First-principles data

- AlPSe4 [C2/c]: r²SCAN and r²SCAN+rVV10 static permittivity 6.4
- AgMg2GaTe4 [I-42m]: an optimally tuned hybrid with spin-orbit coupling calculated band gap 2.47 eV